Calculated properties

## Er3Si5 on top of Si(100), with segregated Zr
r²SCAN results
interface energy: 0.57 J/m²

## Fm-3m Ag(100) on Fm-3m PbTe(100)
r2SCAN+rVV10 with HSE06 band edges results
remark: this method failed a lab check: a barrier's change between two metals on one substrate
hole barrier: 0.756 eV

## CsSmMnSe3 in Cmcm, at 300 K
r2SCAN+rVV10 results
median speed (heat carriers along the best direction): 1.2 km/s
median lifetime (heat carriers along the best direction): 8.3 ps

## NiSn in P6/mmm
r²SCAN results
colour CIELAB (L*): 76
colour CIELAB (a*): -1
colour CIELAB (b*): 12
colour CIELAB (C*): 12

## Sr2Ir4GeAs3 in P-4m2
r²SCAN results
interband ε2 (3 eV): 9.3
interband ε2 (5 eV): 6.5

## Ni4Mn3Cu in Fmm2
PET-OMat-S (machine-learned potential) results
bulk modulus: 106 GPa

## BaCoP2O7 (001) in P-1, top layer BaO, then PO2, from the bulk band edges
r2SCAN+U results
surface electron affinity: 2.0 eV

## gallium vanadate (010) in Cmcm
r2SCAN+U+rVV10 results
surface energy: 0.8 J/m²